Calculated properties

Ti10Ge3As3 [P-62m] | r²SCAN | number of electrons in occupied 3d states per Ti atom: 3.0 | band center ε_3d − EF of occupied Ti states: -1.86 eV | number of electrons in occupied 4s states per Ge atom: 1.4 | band center ε_4s − EF of occupied Ge states: -9.45 eV | number of electrons in occupied 4p states per Ge atom: 3.2 | band center ε_4p − EF of occupied Ge states: -3.32 eV
PuBr3-type DyCl3, hole-type charge carriers | r2SCAN + SOC | thermopower at 900 K for a doping level of 1e+18 cm⁻³: 730 μV/K | thermopower at 900 K for a doping level of 1e+19 cm⁻³: 532 μV/K | thermopower at 900 K for a doping level of 1e+20 cm⁻³: 336 μV/K | thermopower at 900 K for a doping level of 1e+21 cm⁻³: 157 μV/K
SnTaS2 [P63/mmc] | r²SCAN | density: 7.19 g/cm³ | energy relative to the most stable decomposition products: 1 meV per atom | atomisation energy per atom: 5.19 eV atom⁻¹ | density of states at the Fermi level: 0.25 per eV per atom; vs expt.: density = 7.31 g/cm³ (density from cell, neutron powder diffraction)
ScNiSi [P-62m], on the lattice of ScNiAl | r2SCAN+rVV10 | average DOS within approximately ±0.2 eV of the Fermi level: 0.350 states/eV per atom
Bi4In2S9 [P-3c1], Sn on the In site, in the growth that favours it most | r2SCAN+rVV10 with HSE06 band edges | formation energy (charge +1, Fermi level at VBM): -0.54 eV | formation energy (charge -1, Fermi level at VBM): 1.15 eV
Sr2In3Sn2 [C2/m] | r²SCAN | electronic density of states at the Fermi level N(EF): 0.28 per eV per atom
rhombohedral K2Sn2O3 | BSE on r2SCAN | O K-edge linear dichroism: 1.72 Mb | BSE core-exciton binding energy of the first O K-edge peak: 0.1 eV
HfO2 [Pca21], Al on Hf's site next to Y on Hf's site | r²SCAN (remark: the host may rearrange around Al_Hf–Y_Hf(+2); the host may rearrange around Al_Hf(+1); the host may rearrange around Y_Hf(+1)) | binding energy of the complex (Al(Hf)^+1 + Y(Hf)^+1 ⇌ (Al(Hf)–Y(Hf))^+2, positive = bound): 0.87 eV
BaTa5O8 [P4/m] | r²SCAN | absorption cross section per unit volume of a small sphere in water from 400 to 700 nm: 13 μm²/μm³ | absorption cross section per unit volume of a small sphere in water from 700 to 1350 nm: 4.6 μm²/μm³
BaAs [C2/m] | PET-OMAD-S (machine-learned potential) (remark: without LO-TO splitting) | ω_max(Γ): 225 cm-1
C9H12OS5 [P-1] | r2SCAN+rVV10 | single-crystal elastic constant C45: 2.5 GPa | single-crystal elastic constant C46: -0.4 GPa | single-crystal elastic constant C56: -1.6 GPa
ZrMnSi [P-62m] | r²SCAN | Mn quadrupolar coupling constant CQ (absolute value): 10.8 MHz | maximum manganese nuclear quadrupole resonance (NQR) frequency: 3.23 MHz